Computed values

Compound & Space group & Theory & Remark & Result \\
\hline
Eu$_3$Pd$_8$CuAs$_6$ (europium palladium copper arsenide) & C2/m, no. 12 & PBE+U & - & volume of the conventional unit cell 676.8 Å³; number of atoms in the cell 36 \\
cubic double perovskite NbYBa$_2$O$_6$ & - & DFT-PBE & - & unit cell volume (Z = 4) 618.5 Å³ \\
tetrataenite (FeNi) & - & revPBE & - & unit cell volume 23.35 Å³; number of formula units Z 1 \\
K$_2$CaCdSb$_2$ (potassium calcium cadmium antimonide) & P-4m2, no. 115 & r²SCAN+rVV10 & - & cell volume (Z = 1) 204.1 Å³ \\
CsLuO$_2$ (cesium lutetium oxide) & P6$_3$/mmc, no. 194 & r²SCAN+D3(BJ)-ATM & - & unit-cell volume 140.1 Å³; number of formula units Z 2; volume per atom 17.51 Å³ \\
Ti$_3$La$_4$O$_9$S$_3$ & P4/nmm, no. 129 & r²SCANh & - & unit-cell volume (Z = 2) 608.8 Å³ \\
NiAs-type CrTe & P6$_3$/mmc, no. 194 & DFT-PBE & - & unit-cell volume 91.90 Å³; number of atoms in the cell 4 \\
ScNiAl2 & Cmcm & DFT (LDA) & - & unit cell volume (16 atoms) 242.5 Å³ \\
ordered Hf$_{0.5}$Ti$_{0.5}$Ge$_{0.5}$Si$_{1.5}$ & C2, no. 5 & PET-MAD-S 1.6 (machine-learned potential) & - & volume of the conventional unit cell 185.5 Å³; number of atoms in the cell 12 \\
FrCsS (francium cesium sulfide) & Pnma, no. 62 & rev-vdW-DF2 & - & unit cell volume 489.4 Å³; number of atoms in the cell 12; volume per atom 40.78 Å³ \\
Heusler SnMnNi$_2$ & Fm-3m, no. 225 & DFT-PBE & - & volume of the conventional unit cell 222.2 Å³; number of formula units Z 4 \\
ordered Hf$_{0.25}$Zr$_{0.5}$Ti$_{0.25}$S$_2$ & Amm2, no. 38 & DFT-PBE & - & cell volume V (24 atoms) 640.3 Å³ \\
Ba-Ca-Al compound BaCa$_2$Al & Cmcm, no. 63 & MACE-MPA-0 (machine-learned potential) & doubtful: it relaxed to a cell whose proportions differ from the given one's by over 8% & unit cell volume (Z = 4) 632.8 Å³ \\
La3FeAl2O9 & P4/mmm & DFT-PBEsol & - & unit cell volume (15 atoms) 162.4 Å³ \\
Ba6ZnHg2In3 & Immm & DFT-HSE06 & - & unit cell volume 910.1 Å³; number of atoms in the cell 24; volume per atom 37.92 Å³ \\
Ca-Ag-Au-Al compound CaAgAuAl$_2$ & Imm2, no. 44 & DFT-r2SCAN & - & cell volume V (10 atoms) 205.1 Å³ \\